Computed values

Task: estimate the r2SCAN result for Co5 Fe12 Y2 (R-3m).
Answer: V/N 13.5 Å^3/atom